## Ba₂Ga₄PdZn₃ (P-4m2)
r²SCAN results
unit-cell volume (Z = 1): 218.5 Å³

## Co₃Mn (Pm-3m)
PET-OMat-S (machine-learned potential) results
unit cell volume: 41.34 Å³
number of formula units Z: 1